Compound & Symmetry & System & Theory & Result \\
\hline
tetragonal BrCs$_2$F$_5$KMo & I4mm, no. 107 & (001)-plane biaxial strain: +3%, cell clamped out of plane & GAM & magnetic moment per atom 0.3 μB per atom \\
trigonal GeInS$_3$(2$\bar{1}$$\bar{1}$5) & P$\bar{3}$1m, no. 162 & outermost layer Ge0.5S1.5 (out of GeInS3), subsurface InGe0.5S1.5 (out of GeInS3) and GeInS3, from the bulk band edges & r2SCAN+rVV10 & surface IP 6.3 eV \\
rutile O$_2$Sn & - & C substituting for Sn (CSn) & HSE06 hybrid DFT & (+/0) donor level above the valence band 1.18 eV; (+/0) donor level below the conduction band 1.66 eV \\
monoclinic AlInPd$_2$ & P2$_1$, no. 4 & - & r2SCAN meta-GGA & main component V$_{zz}$ of the EFG tensor at In -8.10 ×10²¹ V/m²; EFG asymmetry parameter η at the In site 0.21; magnitude of the In quadrupole coupling constant 151 MHz; highest nuclear quadrupole resonance frequency of indium 25.1 MHz; main component V$_{zz}$ of the EFG tensor at Al -2.24 ×10²¹ V/m²; EFG asymmetry parameter η at the Al site 0.29 \\